CH3SeCl3 in C2/m, #12 was studied in r2SCAN+D4, where its total magnetization per formula unit equals 0.00 μ_B.
the Ca-Ir-In compound CaIrIn4 in Pmma, #51 was studied in r2SCAN meta-GGA, where its total magnetization per formula unit equals 0.00 μ_B.
Within DFT (PBEsol), LaTiMnB2 in F222 (remark: another spin order may be lower) is found to have a total magnetization per formula unit of 1.31 μ_B.
Within r2SCAN meta-GGA, SrCaGe (strontium calcium germanide) in P4/nmm, #129 is found to have a total magnetization per formula unit of 0.00 μ_B.
Within r2SCAN meta-GGA, K2Se2O7 in P1, #1 is found to have a total magnetization per formula unit of 0.00 μ_B.
Ba2SiO4 in P63 was studied in r2SCAN meta-GGA, where its total magnetization per formula unit equals 0.00 μ_B.
Within r2SCAN meta-GGA, MgMn2HgSTe3 in Pm, #6 (remark: not the ground state) is found to have a total magnetization per formula unit of 9.99 μ_B.
Within r2SCAN+U, V2O2(AsO4) in P212121, #19 is found to have a total magnetization per formula unit of 3.00 μ_B.
Within r2SCAN+rVV10, Ra2SrI6 (radium strontium iodide) in I4/mmm, #139 is found to have a total magnetization per formula unit of 0.00 μ_B.
Na2Mo2O5(SeO3)2 in C2/c, #15 was studied in HSE06 hybrid DFT, where its total magnetization per formula unit equals 0.00 μ_B.
Within r2SCAN meta-GGA, Pt2Ni3 in R-3m (remark: other calculations of this phase find no net moment) is found to have a total magnetization per formula unit of 3.04 μ_B.
Within r2SCAN meta-GGA, AuHf30SbC15TeBr28 in Cm, #8 is found to have a total magnetization per formula unit of 0.00 μ_B.
the Ni-Sn compound NiSn in P6/mmm, #191 was studied in DFT (PBE), where its total magnetization per formula unit equals 0.00 μ_B.
Within r2SCAN+rVV10, Cs2AgICl6 in I4/mmm, #139 is found to have a total magnetization per formula unit of 0.00 μ_B.
LaFeNb2O7Cl in P4/mmm, #123 was studied in HSE06 hybrid DFT (remark: another spin order may be lower), where its total magnetization per formula unit equals 4.00 μ_B.
Within r2SCAN+U, PbCrVO5 (lead chromium vanadium oxide) in C2/c, #15 is found to have a total magnetization per formula unit of 0.00 μ_B.
KCaCuF6 (potassium calcium copper fluoride) in R-3m, #166 was studied in r2SCAN meta-GGA, where its total magnetization per formula unit equals 0.00 μ_B.
Within r2SCAN+rVV10, Mn2Rh3TiTe3 in Imm2 is found to have a total magnetization per formula unit of 9.0 μ_B.
Ti3Co3RhAl in C2221 was studied in r2SCAN meta-GGA (remark: another spin order may be lower), where its total magnetization per formula unit equals 2.97 μ_B.
Mn2SbPSe6 in R3, #146 was studied in DFT-LDA (remark: another spin order may be lower), where its total magnetization per formula unit equals 7.96 μ_B.
Within PBE+U, Cs3K3FeO4 in P63mc is found to have a total magnetization per formula unit of 0.00 μ_B.
Within r2SCAN meta-GGA, orthorhombic cobalt ditelluride in Pnnm, #58 is found to have a total magnetization per formula unit of 1.00 μ_B.
Within HSE06 hybrid DFT, Mg3Mn2N4 (magnesium manganese nitride) in Pmmn, #59 (remark: the magnetic order is undecided) is found to have a total magnetization per formula unit of 0.00 μ_B.
Within DFT (PBEsol), Ni4Co4CN in P4/mmm, #123 (remark: another spin order may be lower) is found to have a total magnetization per formula unit of 7.97 μ_B.